[PBE] Pt4B3 (Cm): volume of the unit cell = 194.7 Å³, number of formula units Z = 2